Simulation summary

Calculations on monoclinic Cu₆PtNiCo₂ in Pm with r²SCAN yield an average distance from Ni to its 12 nearest neighbors of 2.567 angstrom and an average distance from Pt to its 12 nearest neighbors of 2.578 angstrom.